{"compound": "Co2Zn", "space_group": "C2/m", "method": "r²SCAN", "states at the Fermi level [per eV per atom]": 0.37}
{"compound": "Ag4Au4Te", "space_group": "I4/mmm", "method": "r²SCAN", "states at Fermi level with spin-orbit coupling [per eV per atom]": 0.32}